Simulation summary

According to CHGNet 0.3.0 (machine-learned potential), CaMnF4 [No. 140] has a unit-cell volume of 325.6 Å³ and a number of atoms in the cell of 24.
According to r²SCAN, Al2AgCu4 [No. 160] has a unit-cell volume (hexagonal axes) of 282.4 Å³ and a number of formula units Z of 3.